DFT results

1. cubic strontium titanate (Pm-3m): derived from VASP (r2SCAN), and from the RPA on the lowest face (on RPBE's orbitals, with r2SCAN's relaxation) Griffith fracture toughness K_Ic from the RPA surface energy 0.87 MPa √m